First-principles data

NiMnFeSe₃ (P2₁/m) by r2SCAN+rVV10 → first-neighbor distance r(Ni–Se) 2.36 angstrom, first-neighbor distance r(Fe–Se) 2.40 angstrom, first-neighbor distance r(Mn–Se) 2.50 angstrom
Ba₄BiSbO (I4mm) by r2SCAN+rVV10 → energy offset between the first and second valence bands 0.00 eV
TaTe4I (P-1), Se on I's site by r2SCAN+rVV10 with HSE06 band edges → (+/0) CTL above the VBM 0.07 eV, (+/0) CTL below the CBM 0.61 eV, (0/-) CTL above the VBM 0.21 eV, (0/-) CTL below the CBM 0.47 eV
RbZrVF7 (Cmcm) by r2SCAN + SOC → orbital moment per V atom (M ∥ a) -0.031 Bohr magnetons
CaLa₂SnN (P4/mmm) by r2SCAN+rVV10 → C11 151 GPa, C12 36.7 GPa, C13 40.5 GPa, C33 120 GPa, C44 53.1 GPa, C66 36.9 GPa
M'-LuTaO₄ (P2/c), Ta-site Ti by HSE06 (remark: further charges may be stable) → (+/-) CTL above the VBM 1.06 eV, (+/-) CTL below the CBM 4.69 eV, (-/2-) CTL above the VBM 5.07 eV, (-/2-) CTL below the CBM 0.68 eV
CSe₂ (P4₂/mnm) by HSE06+BSE → lowest direct exciton binding energy 2.222 eV, lowest dipole-allowed exciton energy 2.585 eV
Fm-3m Rb2Te(111) on R-3m Bi2Te3(0001) by r2SCAN+rVV10 → interface separation energy 0.20 J/m², closest atomic contact across the interface 3.57 angstrom
Tb₃WO₆(BO₃) (P6₃), B-site Be, in the growth that favours it most by r2SCAN with HSE06 band edges → formation energy ΔEf with the Fermi level at the center of the bandgap 1.03 eV
cubic platinum diphosphide (100)/orthorhombic CaNb₂O₄(100) heterojunction by r2SCAN+rVV10 with HSE06 band edges → hole barrier from the film into the substrate -0.37 eV, electron barrier from the substrate into the film -0.70 eV
skutterudite LaFe₃CoSb₁₂ (R-3), temperature: 300 by r²SCAN → largest eigenvalue of κ_lat (r2SCAN, phonon BTE, T = 300 K) 3.88 W/(m·K), κL (avg., isotopically pure, 300 K, r2SCAN-BTE) 3.78 W/(m·K), proportion of heat-carrying phonon scattering due to four-phonon interactions in an r2SCAN BTE calculation at 300 K 9.0 %, mean free path above which phonons carry half of the heat at 300 K (Boltzmann transport, r²SCAN) 42.7 nm, r2SCAN-BTE κl ∥ a at 300 K 3.70 W/(m·K), b-axis κl at T = 300 K obtained by solving the BTE with the r²SCAN functional 3.70 W/(m·K) [experiment: LaFe3CoSb12 (filled skutterudite, Im-3): thermal conductivity 1.6 W/(m K) (298 K)]
SrAgZnSi2 (I-4m2) by r²SCAN → ε″ (interband, 3 eV) 17, ε″ (interband, 5 eV) 7.1
18H-SiC by r²SCAN → C11 525 GPa, C12 110 GPa, C13 51.2 GPa, C33 575 GPa, C44 173 GPa, C14 -0.1 GPa
BaAu₂SiS₄ (I222) by r2SCAN + SOC → intrinsic conductivity normalised by the relaxation time τ at 600 K 5e-05 ×10¹⁸ per Ω m s, intrinsic conductivity normalised by the relaxation time τ at 900 K 0.0035 ×10¹⁸ per Ω m s
Zn4TeSe3 (P-43m) by Stillinger-Weber (force field) → G_VRH 32.85 GPa, E_Hill 85.57 GPa, Γ-point frequency of the computational cell's topmost phonon branch 323.4 cm⁻¹, formation energy referenced to the F-43m phases of ZnTe and ZnSe 17.43 meV per atom, VRH Poisson's ratio 0.302, longitudinal sound speed in the polycrystalline material 4.658 km s⁻¹
Zn₃In₃As₂PTe₃ (Cm) by r2SCAN+SOC → formation energy -0.5 eV/atom
NaAgInF₆ (P4₂nm) by HSE06 → calculated bandgap energy 2.5 eV
ScZn₃AlO₆ (R3m) by rigid-ion Morse (force field) → wavenumber of the lowest-lying optical phonon at the Brillouin zone centre (negative if imaginary) 67.77 cm⁻¹
ZrNb₃Ru₄ (Pmmm) by r²SCAN → average volume per atom 16 Å³ per atom
Na₅Nd₄Si₄O₁₆F (I-4), O vacancy, site 8g at 0.05 0.18 0.22 by r2SCAN with HSE06 band edges (remark: further charges may be stable; 4f levels left out) → (2+/0) CTL above the VBM 3.66 eV, (2+/0) CTL below the CBM 2.67 eV
ZrGeO₄ (I-4m2) by r²SCAN → conduction-band effective mass 0.59 m_0
tantalum monoboride (111)–lanthanum(111) interface by r2SCAN+rVV10 → work of interfacial separation per unit area 3.06 J/m², Wad (capped at 2γ_metal) 1.70 J/m², angle of contact 0 °, interface distance d_int 2.31 angstrom
Mo₂RhCo (P4/mmm) by MACE-MPA-0 (machine-learned potential) → bulk elastic modulus 261 GPa
MgAu₂F₈ (C2/m) by rVV10 → wavenumber of the lowest-lying optical phonon at the Brillouin zone centre (negative if imaginary) 20.90 cm⁻¹